Simulation summary

Formula; Symmetry; Case; Theory; Remark; Result
monoclinic strontium gallium arsenide (SrGa2As2); P2/m; substitutional tellurium impurity at the arsenic site (TeAs), 2n site at (0.26, 0.5, 0.53), growth conditions most favorable to the defect; r2SCAN with HSE06 band edges; -; "energy of formation for net charge +1 with the electron chemical potential at the VBM 1.11 eV; energy of formation for net charge 0 with the electron chemical potential at the VBM 1.93 eV; energy of formation for net charge -1 with the electron chemical potential at the VBM 2.81 eV"
monoclinic Zr(PO4)F; C2/c; fluorine on the oxygen site (FO), Wyckoff position 8f (0.16, 0.01, 0.41), at the chemical potential limit most favorable to the defect; r2SCAN with HSE06 band edges; -; "energy of formation for net charge +1 with the electron chemical potential at the VBM -2.81 eV; energy of formation for net charge 0 with the electron chemical potential at the VBM 2.32 eV; energy of formation for net charge -1 with the electron chemical potential at the VBM 6.14 eV"
monoclinic calcium bismuth gallium oxide (Ca2BiGaO6); P2_1/c; substitutional chromium impurity at the bismuth site (CrBi), Δμ from equilibrium with the host's decomposition products; r2SCAN with HSE06 band edges; -; "energy of formation for net charge +2 with the electron chemical potential at the VBM -0.94 eV; energy of formation for net charge +1 with the electron chemical potential at the VBM 0.22 eV; energy of formation for net charge 0 with the electron chemical potential at the VBM 2.03 eV; energy of formation for net charge -1 with the electron chemical potential at the VBM 4.29 eV; energy of formation for net charge -2 with the electron chemical potential at the VBM 7.18 eV"
rhombohedral C3S; R3m; substitutional carbon impurity at the oxygen site (CO), 9b site (0.12, 0.88, 0.46), under growth conditions most favorable to the defect; r2SCAN with HSE06 band edges; The perfect crystal gains by a distortion that a defect or a carrier set off in another calculation, so it is probably unstable at 0 K, and these numbers are for the undistorted form; "energy of formation for net charge +1 with the electron chemical potential at the VBM 1.51 eV; energy of formation for net charge -1 with the electron chemical potential at the VBM 6.65 eV; energy of formation for net charge -2 with the electron chemical potential at the VBM 10.41 eV"
cubic ordered GaAs0.75P0.25; P-43m; vacancy on the gallium sublattice (VGa), at the defect's most favorable μ limit; r2SCAN with HSE06 band edges; -; "energy of formation for net charge +3 with the electron chemical potential at the VBM 2.31 eV; energy of formation for net charge +2 with the electron chemical potential at the VBM 2.69 eV; energy of formation for net charge +1 with the electron chemical potential at the VBM 2.71 eV; energy of formation for net charge 0 with the electron chemical potential at the VBM 3.49 eV; energy of formation for net charge -1 with the electron chemical potential at the VBM 3.64 eV; energy of formation for net charge -2 with the electron chemical potential at the VBM 4.15 eV"
tetragonal ordered Mg0.4Cd0.6Te0.2S0.8; I-4m2; substitutional fluorine impurity at the sulfur site (FS), 4f (0, 0.5, 0.64), growth limit minimizing the defect's ΔH_f; r2SCAN+rVV10 with HSE06 band edges; -; "energy of formation for net charge +1 with the electron chemical potential at the VBM 0.59 eV; energy of formation for net charge 0 with the electron chemical potential at the VBM 2.25 eV; energy of formation for net charge -1 with the electron chemical potential at the VBM 3.08 eV"
tetragonal lanthanum copper oxysulfide; P4/nmm; substitutional praseodymium impurity at the lanthanum site (PrLa), at the defect's most favorable μ limit; r2SCAN with HSE06 band edges; -; energy of formation for net charge 0 with the electron chemical potential at the VBM 0.00 eV
T-yttrium orthotantalate; I4_1/a; vacancy on the oxygen sublattice (VO), at the defect's most favorable μ limit; r2SCAN with HSE06 band edges; further charges may be stable; "energy of formation for net charge +2 with the electron chemical potential at the VBM -5.60 eV; energy of formation for net charge +1 with the electron chemical potential at the VBM -2.15 eV; energy of formation for net charge 0 with the electron chemical potential at the VBM 1.88 eV"
Mg4CdS5; I-4m2; In on Cd's site, in the growth that favours it most; r2SCAN with HSE06 band edges; further charges may be stable; "energy of formation for net charge +1 with the electron chemical potential at the VBM -2.13 eV; energy of formation for net charge -1 with the electron chemical potential at the VBM 4.53 eV"
monoclinic Sr2Si2Se5; P2_1/c; substitutional nitrogen impurity at the selenium site (NSe), Wyckoff site 4e at 0.09, 0.08, 0.94, growth conditions giving the lowest defect formation energy; r2SCAN+rVV10 with HSE06 band edges; further charges may be stable; "energy of formation for net charge +1 with the electron chemical potential at the VBM 3.28 eV; energy of formation for net charge 0 with the electron chemical potential at the VBM 2.72 eV; energy of formation for net charge -1 with the electron chemical potential at the VBM 3.25 eV"
trigonal BaCu2GeSe4; P3_121; substitutional magnesium impurity at the copper site (MgCu), at the defect's most favorable μ limit; r2SCAN+rVV10 with HSE06 band edges; further charges may be stable; energy of formation for net charge +1 with the electron chemical potential at the VBM 0.01 eV
orthorhombic Ba3SnTeS4; Cmcm; substitutional antimony impurity at the tin site (SbSn), at the defect's most favorable μ limit; r2SCAN+rVV10 with HSE06 band edges; further charges may be stable; "energy of formation for net charge +1 with the electron chemical potential at the VBM -0.31 eV; energy of formation for net charge 0 with the electron chemical potential at the VBM 1.27 eV; energy of formation for net charge -1 with the electron chemical potential at the VBM 2.79 eV"
TmOI; P4/nmm; F on O's site, in the growth that favours it most; r2SCAN+rVV10 with HSE06 band edges; further charges may be stable; "energy of formation for net charge +1 with the electron chemical potential at the VBM -2.94 eV; energy of formation for net charge -1 with the electron chemical potential at the VBM 5.65 eV"
tetragonal silver magnesium gallium sulfide (AgMg2GaS4); I-42m; silver on the magnesium site (AgMg), at the defect's most favorable μ limit; r2SCAN with HSE06 band edges; -; "energy of formation for net charge +2 with the electron chemical potential at the VBM 0.77 eV; energy of formation for net charge +1 with the electron chemical potential at the VBM 0.26 eV; energy of formation for net charge 0 with the electron chemical potential at the VBM 0.70 eV; energy of formation for net charge -1 with the electron chemical potential at the VBM 1.84 eV"
P2TeS6; R3; O on S's site, site 9b at -0.01 0.31 0.97, in the growth that favours it most; r2SCAN+rVV10 with HSE06 band edges; further charges may be stable; energy of formation for net charge 0 with the electron chemical potential at the VBM 0.65 eV
tetragonal ordered In0.5Al0.5P; P-4m2; aluminum on the indium site (AlIn), at the defect's most favorable μ limit; r2SCAN with HSE06 band edges; -; energy of formation for net charge 0 with the electron chemical potential at the VBM 0.00 eV
InGa7O12; P-1; Si on Ga's site, site 2i at 0.42 0.41 0.79, in the growth that favours it most; r2SCAN with HSE06 band edges; -; "energy of formation for net charge +1 with the electron chemical potential at the VBM -2.97 eV; energy of formation for net charge 0 with the electron chemical potential at the VBM 0.94 eV"
rhombohedral potassium zinc phosphide (KZn4P3); R-3m; substitutional carbon impurity at the phosphorus site (CP), 3b site (0, 0, 0.5), under growth conditions most favorable to the defect; r2SCAN with HSE06 band edges; -; "energy of formation for net charge 0 with the electron chemical potential at the VBM 2.60 eV; energy of formation for net charge -1 with the electron chemical potential at the VBM 2.61 eV"
paracelsian-type SrGa2Si2O8; -; substitutional erbium impurity at the strontium site (ErSr), at the defect's most favorable μ limit; r2SCAN with HSE06 band edges; -; "energy of formation for net charge +1 with the electron chemical potential at the VBM -2.41 eV; energy of formation for net charge 0 with the electron chemical potential at the VBM 2.62 eV; energy of formation for net charge -1 with the electron chemical potential at the VBM 8.16 eV"
hexagonal lanthanum sesquioxide; -; substitutional silver impurity at the lanthanum site (AgLa), at the defect's most favorable μ limit; r2SCAN with HSE06 band edges; further charges may be stable; energy of formation for net charge -4 with the electron chemical potential at the VBM 15.67 eV
orthorhombic scandium(III) molybdate; -; native oxygen interstitial (O(i)), at the defect's most favorable μ limit; r2SCAN with HSE06 band edges; -; "energy of formation for net charge 0 with the electron chemical potential at the VBM 2.40 eV; energy of formation for net charge -1 with the electron chemical potential at the VBM 5.68 eV; energy of formation for net charge -2 with the electron chemical potential at the VBM 8.83 eV"
cubic stannic sulfide; Fd-3m; substitutional cobalt impurity at the tin site (CoSn), at the defect's most favorable μ limit; r2SCAN with HSE06 band edges; further charges may be stable; "energy of formation for net charge +3 with the electron chemical potential at the VBM 0.51 eV; energy of formation for net charge +2 with the electron chemical potential at the VBM 0.36 eV; energy of formation for net charge +1 with the electron chemical potential at the VBM 0.76 eV; energy of formation for net charge 0 with the electron chemical potential at the VBM 1.16 eV; energy of formation for net charge -1 with the electron chemical potential at the VBM 2.02 eV"
tetragonal bismuth indium selenide (BiIn2Se4); P4/nnc; substitutional sulfur impurity at the selenium site (SSe), at the defect's most favorable μ limit; r2SCAN+rVV10 with HSE06 band edges; further charges may be stable; "energy of formation for net charge 0 with the electron chemical potential at the VBM 0.13 eV; energy of formation for net charge -2 with the electron chemical potential at the VBM 4.36 eV"
NbS4; C2/c; interstitial H, in the growth that favours it most; r2SCAN+rVV10 with HSE06 band edges; -; "energy of formation for net charge +1 with the electron chemical potential at the VBM 1.48 eV; energy of formation for net charge 0 with the electron chemical potential at the VBM 1.38 eV; energy of formation for net charge -1 with the electron chemical potential at the VBM 1.62 eV"